We ran r2SCAN+rVV10 on Cu₄K₃Se₄ (P-6m2) and found that its minimum plasma frequency over polarization directions is 0.15 eV, its solar-weighted absorptance of a planar surface is 68 %, its plasmonic quality factor −ε1/ε2 at 633 nm is 0.00 and its reflectance at 633 nm is 7 %.